First-principles data

NpBr2F [R3m]
functional: r²SCAN+rVV10 shifted to the HSE06 gap
threshold energy for direct absorption of 1 per micrometer: 3.37 eV
calculated absorption onset energy minus bandgap: 0.10 eV
threshold energy for direct absorption of 10 per micrometer: 3.39 eV
direct absorption coefficient at 589 nm: 0.00 per μm
ideal PCE at 0.5 μm absorber thickness (direct transitions only): 1.8 %

Cu2ZnMnTe4 [I-42m]
functional: r²SCAN+rVV10
F_vib including zero-point energy at 50 K: 22 meV atom⁻¹
F_vib including zero-point energy at 100 K: 15 meV atom⁻¹
F_vib including zero-point energy at 200 K: -12 meV atom⁻¹
F_vib including zero-point energy at 298 K: -51 meV atom⁻¹
F_vib including zero-point energy at 600 K: -213 meV atom⁻¹
F_vib including zero-point energy at 1000 K: -488 meV atom⁻¹